Simulation summary

compound & symmetry & theory & remark & highest optical phonon frequency at Γ [cm⁻¹] \\
\hline
omega-tantalum & - & BLYP & without LO-TO splitting & 134 \\
tetragonal MnPt2 & I41/amd, #141 & r²SCAN & without LO-TO splitting & 227 \\